DFT results

Compound; Space group; System; Theory; Result
Zr3GeO8; I-42m; Nb on Zr's site, site 2a at 0 0 0; DD-RSH-CAM; "transition level above valence band (+1/0) 3.60 eV; transition level below conduction band (+1/0) 3.14 eV; transition level above valence band (0/-1) 5.29 eV; transition level below conduction band (0/-1) 1.45 eV"
barylite-1O (BaBe2Si2O7); -; nickel-on-beryllium substitution (NiBe); HSE06; "transition level above valence band (-2/-3) 7.32 eV; transition level below conduction band (-2/-3) 0.31 eV"
In3AlP4; P-43m; Al vacancy; HSE06; "transition level above valence band (+3/+1) 0.51 eV; transition level below conduction band (+3/+1) 1.50 eV; transition level above valence band (+1/-3) 1.28 eV; transition level below conduction band (+1/-3) 0.72 eV"
AgCuCdSiSe4; I-4, tetragonal; silver-site vacancy (VAg); r2SCAN with HSE06 band edges; "transition level above valence band (0/-1) 0.07 eV; transition level below conduction band (0/-1) 1.30 eV"